Computed values

| formula | symmetry | system | functional | remark | result |
|---|---|---|---|---|---|
| ZnN6 | P1 | neutral interstitial silver (Ag_i), 28-atom cell | DFT-r2SCAN | - | theoretical widest gap near the Fermi level 1.585 eV; theoretical gap between filled and empty levels 0.593 eV |
| CdHg4STe4 (010) surface | Imm2 | 11.3 Å film | DFT-PBEsol | - | theoretical smallest direct gap 0.543 eV |
| ZrPt2S3Se3 | P3m1 | - | HSE06+D3 | - | lattice constant a 3.642 Å; lattice constant c 16.77 Å; density 7.019 g/cm³; mean distance to the nearest neighbour 2.481 Å |
| Ag2Ni2AsO6 | C2/m | - | DFT-r2SCAN | - | volume 12.2 Å³/atom |
| BaLaCuO3 | Cmcm | (010) surface, ending in Ba over CuO2 | DFT-r2SCAN | - | surface energy 0.39 J/m2 |
| Ca4GaBi | C2/c | - | DFT-r2SCAN | - | mean Bader charge (Ca) 1.21 e; mean Bader charge (Ga) -2.50 e; mean Bader charge (Bi) -2.32 e |
| Ca2Zn7Ga | P-4m2 | - | MGGAC | - | density of states within about 0.4 eV of the Fermi level 0.407 states/eV per atom |
| Ir3InAl2 | P4/mmm | - | SCAN+rVV10 | - | formation energy -0.81 eV/atom |
| BaPdZnSb2 | P4/nmm | - | r²SCAN+rVV10 | - | unscreened plasma energy of free electrons 3.05 eV; least unscreened plasma energy over polarisations 1.94 eV; lowest plasmon 11.69 eV; sunlight absorbed by an opaque piece 49 %; daylight through a 10 nm film 37 %; width of hyperbolic range 0.00 eV |
| YCr2C2 | Fddd | - | r²SCAN + spin-orbit coupling | - | magnetic anisotropy constant 0.17 MJ/m³ |
| CsCuS4 | P-1 | - | r²SCAN+rVV10 shifted to the HSE06 gap | - | theoretical onset above band gap 0.10 eV; onset of direct absorption at 10 per μm 2.69 eV; direct absorption at 589 nm 0.00 per μm; efficiency of an ideal solar cell 0.5 μm thick by direct absorption 15.5 % |
| C7H8BrNO2 | P21/c | - | r²SCAN+rVV10 | - | electron density of states mass 3.1 m_e; effective density of conduction states at 300 K 1.4e+20 per cm³; distance to the next conduction band 0.00 eV; hole mass 5.3 m_e; hole density of states mass 8.5 m_e; effective density of valence states at 300 K 6.2e+20 per cm³ |
| Ti3O3N2 | Cmcm | - | DFT-r2SCAN | - | mean on site force constant (Ti) 302 N/m; mean on site force constant (O) 206 N/m; mean on site force constant (N) 278 N/m |
| ZrHSeI | R3m | - | r²SCAN+rVV10 | - | quadrupole coupling size (H) 0.036 MHz; highest NQR line (H) 0.027 MHz; field gradient Vzz (Se) -1.93 ×10²¹ V/m²; field gradient's asymmetry (Se) 0.00; field gradient Vzz (I) 12.5 ×10²¹ V/m²; field gradient's asymmetry (I) 0.00 |
| amorphous HfO2-SiO2 (molar ratio 76:24) | - | - | r²SCAN+rVV10 | a learned potential made the glass | electronic dielectric constant 3.80; static dielectric constant 15.4 |
| Ba2Ni3O8 | C2/m | at 600 K | r²SCAN+U | - | frequency below which heat is carried (50%) 67 cm-1; frequency below which heat is carried (90%) 269 cm-1 |
| Cu6ZnIn | P-6m2 | - | DFT-r2SCAN | - | width of hyperbolic range 0.00 eV; mean interband ε2 from 800 to 2500 nm 23 |
| D03 Fe3Ge | - | - | DFT-r2SCAN | - | interband ε2 (0.5 eV) 25; interband ε2 (0.75 eV) 5.4; interband ε2 (1 eV) 5.4; interband ε2 (1.25 eV) 11; interband ε2 (1.5 eV) 15; interband ε2 (2 eV) 24 |
| Zr5Ge4 (110) surface | P41212 | terminated by half a plane of Zr over 2 Ge | DFT-r2SCAN | - | outer atoms move out from slab middle (Zr) -0.19 Å |
| Y4RuAl | C2/c | - | DFT-r2SCAN | - | volume 26.9 Å³/atom |
| K2CaPbBr6 | R3 | - | SCAN | doubtful: it includes the strain energy of another functional's geometry | formation energy -1.89 eV/atom |
| LiCe2GaS5 | Cmc21 | - | DFT-r2SCAN | - | other spins edge below the valence band top 1.16 eV; other spins edge above the conduction band bottom 0.18 eV |
| SrAuZn2In | Imm2 | - | DFT-r2SCAN | - | electrons per atom (filled shells, Au 5d) 9.7; band centre from the Fermi level (filled shells, Au 5d) -4.80 eV; electrons per atom (filled shells, Zn 3d) 10; band centre from the Fermi level (filled shells, Zn 3d) -7.41 eV; electrons per atom (filled shells, In 5s) 1.6; band centre from the Fermi level (filled shells, In 5s) -5.57 eV |
| SnPbCl4 | P-1 | - | DFT-PBEsol | - | volume 28.4 Å³/atom |
| Sr2Au4AlSn3 | P-4m2 | - | DFT-r2SCAN | - | density 9.33 g/cm³ |
| TiMoGa6 | P4/mmm | - | DFT-r2SCAN | - | mean Bader charge (Ti) 1.16 e; mean Bader charge (Mo) 0.11 e; mean Bader charge (Ga) -0.21 e |
| Ga2CrTeO8 | Cmmm | - | TM | - | largest spin moment on one atom 1.970 μB |
| Sr4Rh2Ag | Cm | - | DFT-r2SCAN | - | nearest neighbours (Rh–Rh) 2.51 Å; nearest neighbours (Rh–Ag) 2.68 Å; nearest neighbours (Sr–Rh) 2.93 Å; nearest neighbours (Sr–Ag) 3.18 Å |
| ScAg2Al | Fm-3m | - | DFT-r2SCAN | - | phonon energy below which half of the resistivity at 77 K lies 7.4 meV |
| ordered Y2Se0.25S0.75 | R-3m | - | r²SCAN+rVV10 | - | shear modulus 27.8 GPa; Young's modulus 72.8 GPa; Poisson ratio 0.31; density 4.67 g/cm³; hydrostatic bulk modulus 63.9 GPa; universal anisotropy index 0.43 |
| amorphous As42Se29Sb17Te12 | - | - | r²SCAN+rVV10 | a learned potential made the glass | density 5.020 g/cm³; Young's modulus 18.440 GPa; mean coordination 2.643; mean bond length 2.575 Å; formation energy 0.002 eV/atom |
| Ni4Rh3Cu | I4/mmm | - | r²SCAN + spin-orbit coupling | - | orbital moments (spins along c, Ni) 0.063 μB; orbital moments (spins along a, Ni) 0.053 μB; orbital moments (spins along a, Cu) 0.005 μB |